Mg2CoV2O8 (Cmce)
functional: r2SCAN+U
isochoric heat capacity (50 K): 20 J/(mol K)
isochoric heat capacity (100 K): 82 J/(mol K)
isochoric heat capacity (200 K): 182 J/(mol K)
isochoric heat capacity (298 K): 235 J/(mol K)
isochoric heat capacity (600 K): 294 J/(mol K)
isochoric heat capacity (1000 K): 312 J/(mol K)

Bi8 K2 Se13 (C2/m)
functional: r2SCAN+rVV10
isochoric heat capacity (50 K): 299 J/(mol K)
isochoric heat capacity (100 K): 469 J/(mol K)
isochoric heat capacity (200 K): 543 J/(mol K)
isochoric heat capacity (298 K): 559 J/(mol K)
isochoric heat capacity (600 K): 570 J/(mol K)
isochoric heat capacity (1000 K): 573 J/(mol K)

Cu1 Na2 S3 Sb1 (P2_1/c)
functional: DFT-r2SCAN
isochoric heat capacity (50 K): 59.5 J/(mol K)
isochoric heat capacity (100 K): 112.0 J/(mol K)
isochoric heat capacity (200 K): 151.9 J/(mol K)
isochoric heat capacity (298 K): 163.1 J/(mol K)
isochoric heat capacity (600 K): 171.5 J/(mol K)
isochoric heat capacity (1000 K): 173.6 J/(mol K)

SrCo3(PO4)3 (Imma)
functional: r2SCAN+U
isochoric heat capacity (50 K): 42 J/(mol K)
isochoric heat capacity (100 K): 129 J/(mol K)
isochoric heat capacity (200 K): 249 J/(mol K)
isochoric heat capacity (298 K): 319 J/(mol K)
isochoric heat capacity (600 K): 416 J/(mol K)
isochoric heat capacity (1000 K): 450 J/(mol K)

SrMnRhO6 (P312)
functional: DFT-r2SCAN
isochoric heat capacity (50 K): 27.0 J/(mol K)
isochoric heat capacity (100 K): 66.6 J/(mol K)
isochoric heat capacity (200 K): 131.4 J/(mol K)
isochoric heat capacity (298 K): 169.2 J/(mol K)
isochoric heat capacity (600 K): 207.9 J/(mol K)
isochoric heat capacity (1000 K): 217.8 J/(mol K)

chalcopyrite CuBSe2
functional: DFT-r2SCAN
isochoric heat capacity (50 K): 21.2 J/(mol K)
isochoric heat capacity (100 K): 48.4 J/(mol K)
isochoric heat capacity (200 K): 74.0 J/(mol K)
isochoric heat capacity (298 K): 84.8 J/(mol K)
isochoric heat capacity (600 K): 95.2 J/(mol K)
isochoric heat capacity (1000 K): 98.0 J/(mol K)

Co1 F6 Ir1 (R-3)
functional: r2SCAN+U
isochoric heat capacity (50 K): 31.2 J/(mol K)
isochoric heat capacity (100 K): 78.4 J/(mol K)
isochoric heat capacity (200 K): 136.8 J/(mol K)
isochoric heat capacity (298 K): 163.2 J/(mol K)
isochoric heat capacity (600 K): 188.8 J/(mol K)
isochoric heat capacity (1000 K): 195.2 J/(mol K)

Hg4 N6 O19 Pb2 (Fd-3m)
functional: DFT-r2SCAN
isochoric heat capacity (50 K): 232 J/(mol K)
isochoric heat capacity (100 K): 363 J/(mol K)
isochoric heat capacity (200 K): 453 J/(mol K)
isochoric heat capacity (298 K): 521 J/(mol K)
isochoric heat capacity (600 K): 657 J/(mol K)
isochoric heat capacity (1000 K): 722 J/(mol K)

Se4 Te1 Zr1 (P2/m)
functional: r2SCAN+rVV10
isochoric heat capacity (50 K): 60.6 J/(mol K)
isochoric heat capacity (100 K): 111.0 J/(mol K)
isochoric heat capacity (200 K): 138.0 J/(mol K)
isochoric heat capacity (298 K): 144.0 J/(mol K)
isochoric heat capacity (600 K): 148.2 J/(mol K)
isochoric heat capacity (1000 K): 149.4 J/(mol K)

syngenite (K2Ca(SO4)2·H2O)
functional: DFT-r2SCAN
isochoric heat capacity (50 K): 67 J/(mol K)
isochoric heat capacity (100 K): 139 J/(mol K)
isochoric heat capacity (200 K): 211 J/(mol K)
isochoric heat capacity (298 K): 258 J/(mol K)
isochoric heat capacity (600 K): 330 J/(mol K)
isochoric heat capacity (1000 K): 363 J/(mol K)

Ba3MgTaNbO9 (P3m1)
functional: DFT-r2SCAN
isochoric heat capacity (50 K): 58 J/(mol K)
isochoric heat capacity (100 K): 144 J/(mol K)
isochoric heat capacity (200 K): 252 J/(mol K)
isochoric heat capacity (298 K): 303 J/(mol K)
isochoric heat capacity (600 K): 352 J/(mol K)
isochoric heat capacity (1000 K): 366 J/(mol K)

TeO2 (Fdd2)
functional: DFT-r2SCAN
isochoric heat capacity (50 K): 13.5 J/(mol K)
isochoric heat capacity (100 K): 28.8 J/(mol K)
isochoric heat capacity (200 K): 48.0 J/(mol K)
isochoric heat capacity (298 K): 58.5 J/(mol K)
isochoric heat capacity (600 K): 69.6 J/(mol K)
isochoric heat capacity (1000 K): 72.9 J/(mol K)
lab value: TeO2 (tetragonal, P41212): heat capacity = 63.99 J/(mol K) (298 K)

molybdic anhydride (MoO3) (P6_3)
functional: DFT-r2SCAN
isochoric heat capacity (50 K): 9.6 J/(mol K)
isochoric heat capacity (100 K): 28.0 J/(mol K)
isochoric heat capacity (200 K): 56.0 J/(mol K)
isochoric heat capacity (298 K): 71.6 J/(mol K)
isochoric heat capacity (600 K): 90.0 J/(mol K)
isochoric heat capacity (1000 K): 96.0 J/(mol K)
lab value: MoO3 (orthorhombic, Pnma): heat capacity = 75 J/(mol K) (298 K)

La1 Ni1 O6 Ru1 Sr1 (Pc)
functional: r2SCAN+U
isochoric heat capacity (50 K): 34 J/(mol K)
isochoric heat capacity (100 K): 90 J/(mol K)
isochoric heat capacity (200 K): 165 J/(mol K)
isochoric heat capacity (298 K): 201 J/(mol K)
isochoric heat capacity (600 K): 235 J/(mol K)
isochoric heat capacity (1000 K): 244 J/(mol K)

Na1 O2 V1 (C2/m)
functional: r2SCAN+U
isochoric heat capacity (50 K): 5.2 J/(mol K)
isochoric heat capacity (100 K): 26.0 J/(mol K)
isochoric heat capacity (200 K): 61.6 J/(mol K)
isochoric heat capacity (298 K): 78.4 J/(mol K)
isochoric heat capacity (600 K): 93.6 J/(mol K)
isochoric heat capacity (1000 K): 97.6 J/(mol K)

aluminium monotelluride (AlTe) (C2/m)
functional: r2SCAN+rVV10
isochoric heat capacity (50 K): 17.6 J/(mol K)
isochoric heat capacity (100 K): 29.8 J/(mol K)
isochoric heat capacity (200 K): 41.8 J/(mol K)
isochoric heat capacity (298 K): 45.8 J/(mol K)
isochoric heat capacity (600 K): 48.8 J/(mol K)
isochoric heat capacity (1000 K): 49.4 J/(mol K)

O6 Sr1 Te1 V1 (P312)
functional: DFT-r2SCAN
isochoric heat capacity (50 K): 29.7 J/(mol K)
isochoric heat capacity (100 K): 70.2 J/(mol K)
isochoric heat capacity (200 K): 131.4 J/(mol K)
isochoric heat capacity (298 K): 167.4 J/(mol K)
isochoric heat capacity (600 K): 206.1 J/(mol K)
isochoric heat capacity (1000 K): 217.8 J/(mol K)

calcium gallium sulfide (CaGa2S4) (Fddd)
functional: DFT-r2SCAN
isochoric heat capacity (50 K): 38.5 J/(mol K)
isochoric heat capacity (100 K): 90.3 J/(mol K)
isochoric heat capacity (200 K): 140.0 J/(mol K)
isochoric heat capacity (298 K): 156.8 J/(mol K)
isochoric heat capacity (600 K): 170.1 J/(mol K)
isochoric heat capacity (1000 K): 172.9 J/(mol K)

Ga2 S1 Se2 (Cc)
functional: DFT-r2SCAN
isochoric heat capacity (50 K): 38.5 J/(mol K)
isochoric heat capacity (100 K): 75.5 J/(mol K)
isochoric heat capacity (200 K): 106.0 J/(mol K)
isochoric heat capacity (298 K): 115.5 J/(mol K)
isochoric heat capacity (600 K): 122.0 J/(mol K)
isochoric heat capacity (1000 K): 124.0 J/(mol K)

Na1 O3 Rb1 Ti1 (C2/c)
functional: DFT-r2SCAN
isochoric heat capacity (50 K): 27.0 J/(mol K)
isochoric heat capacity (100 K): 60.0 J/(mol K)
isochoric heat capacity (200 K): 100.2 J/(mol K)
isochoric heat capacity (298 K): 120.0 J/(mol K)
isochoric heat capacity (600 K): 140.4 J/(mol K)
isochoric heat capacity (1000 K): 146.4 J/(mol K)

diyttrium tritelluride (Y2Te3) (C2/m)
functional: r2SCAN+rVV10
isochoric heat capacity (50 K): 59.5 J/(mol K)
isochoric heat capacity (100 K): 99.0 J/(mol K)
isochoric heat capacity (200 K): 117.5 J/(mol K)
isochoric heat capacity (298 K): 121.5 J/(mol K)
isochoric heat capacity (600 K): 124.0 J/(mol K)
isochoric heat capacity (1000 K): 124.5 J/(mol K)

Y2C electride (R-3m)
functional: r2SCAN+rVV10
isochoric heat capacity (50 K): 15.0 J/(mol K)
isochoric heat capacity (100 K): 37.2 J/(mol K)
isochoric heat capacity (200 K): 58.2 J/(mol K)
isochoric heat capacity (298 K): 66.0 J/(mol K)
isochoric heat capacity (600 K): 72.3 J/(mol K)
isochoric heat capacity (1000 K): 73.8 J/(mol K)

Y6PdBr10 (P-1)
functional: r2SCAN+rVV10
isochoric heat capacity (50 K): 197 J/(mol K)
isochoric heat capacity (100 K): 328 J/(mol K)
isochoric heat capacity (200 K): 396 J/(mol K)
isochoric heat capacity (298 K): 411 J/(mol K)
isochoric heat capacity (600 K): 420 J/(mol K)
isochoric heat capacity (1000 K): 423 J/(mol K)

Ca1 Co4 Cu3 O12 (Im-3)
functional: r2SCAN+U
isochoric heat capacity (50 K): 24 J/(mol K)
isochoric heat capacity (100 K): 112 J/(mol K)
isochoric heat capacity (200 K): 268 J/(mol K)
isochoric heat capacity (298 K): 358 J/(mol K)
isochoric heat capacity (600 K): 454 J/(mol K)
isochoric heat capacity (1000 K): 482 J/(mol K)

potassium octafluorotantalate(V) (K3TaF8) (P6_3mc)
functional: DFT-r2SCAN
isochoric heat capacity (50 K): 74 J/(mol K)
isochoric heat capacity (100 K): 148 J/(mol K)
isochoric heat capacity (200 K): 224 J/(mol K)
isochoric heat capacity (298 K): 258 J/(mol K)
isochoric heat capacity (600 K): 287 J/(mol K)
isochoric heat capacity (1000 K): 295 J/(mol K)

CdSn2F6·6H2O (P-1)
functional: r2SCAN+rVV10
isochoric heat capacity (50 K): 111 J/(mol K)
isochoric heat capacity (100 K): 205 J/(mol K)
isochoric heat capacity (200 K): 324 J/(mol K)
isochoric heat capacity (298 K): 394 J/(mol K)
isochoric heat capacity (600 K): 497 J/(mol K)
isochoric heat capacity (1000 K): 556 J/(mol K)

ytterbium oxide bromide (YbOBr) (P4/nmm)
functional: r2SCAN+rVV10
isochoric heat capacity (50 K): 24.3 J/(mol K)
isochoric heat capacity (100 K): 42.0 J/(mol K)
isochoric heat capacity (200 K): 57.9 J/(mol K)
isochoric heat capacity (298 K): 65.4 J/(mol K)
isochoric heat capacity (600 K): 72.0 J/(mol K)
isochoric heat capacity (1000 K): 73.8 J/(mol K)

As4 Mo5 (I4/m)
functional: DFT-r2SCAN
isochoric heat capacity (50 K): 39.6 J/(mol K)
isochoric heat capacity (100 K): 121.5 J/(mol K)
isochoric heat capacity (200 K): 188.1 J/(mol K)
isochoric heat capacity (298 K): 207.0 J/(mol K)
isochoric heat capacity (600 K): 219.6 J/(mol K)
isochoric heat capacity (1000 K): 223.2 J/(mol K)

In1 Si1 Te3 (C2/m)
functional: r2SCAN+rVV10
isochoric heat capacity (50 K): 59.0 J/(mol K)
isochoric heat capacity (100 K): 90.0 J/(mol K)
isochoric heat capacity (200 K): 110.5 J/(mol K)
isochoric heat capacity (298 K): 117.5 J/(mol K)
isochoric heat capacity (600 K): 122.5 J/(mol K)
isochoric heat capacity (1000 K): 124.0 J/(mol K)

silver tetrathioarsenate (Ag3AsS4) (Pmn2_1)
functional: DFT-r2SCAN
isochoric heat capacity (50 K): 77.6 J/(mol K)
isochoric heat capacity (100 K): 125.6 J/(mol K)
isochoric heat capacity (200 K): 170.4 J/(mol K)
isochoric heat capacity (298 K): 184.8 J/(mol K)
isochoric heat capacity (600 K): 195.2 J/(mol K)
isochoric heat capacity (1000 K): 198.4 J/(mol K)

Al2 Ga1 O6 V1 (R3)
functional: r2SCAN+U
isochoric heat capacity (50 K): 8 J/(mol K)
isochoric heat capacity (100 K): 43 J/(mol K)
isochoric heat capacity (200 K): 123 J/(mol K)
isochoric heat capacity (298 K): 173 J/(mol K)
isochoric heat capacity (600 K): 225 J/(mol K)
isochoric heat capacity (1000 K): 240 J/(mol K)

anatase titanium(IV) oxide (TiO2)
functional: DFT-r2SCAN
isochoric heat capacity (50 K): 5.4 J/(mol K)
isochoric heat capacity (100 K): 19.5 J/(mol K)
isochoric heat capacity (200 K): 42.6 J/(mol K)
isochoric heat capacity (298 K): 55.2 J/(mol K)
isochoric heat capacity (600 K): 68.7 J/(mol K)
isochoric heat capacity (1000 K): 72.6 J/(mol K)
lab value: heat capacity = 56.7 J/(mol K) (anatase, 298 K)